Simulation summary

Compound, Space group, Theory, Total magnetic moment per formula unit [μB]
Pt2SnO6, Pm, HSE06, 0.00
Gd2FeC2Br, Amm2, r2SCAN+rVV10, 0.00